DFT results

MACE-MPA-0 (machine-learned potential) gives tetragonal TiRu₂Ni (P4/mmm) a shear modulus (VRH average) of 75.14 GPa, a Hill-averaged Young's modulus of 200.2 GPa, an elastic constant C11 of 301.0 GPa, an elastic constant C12 of 169.9 GPa, an elastic constant C13 of 180.3 GPa and an elastic constant C33 of 194.6 GPa.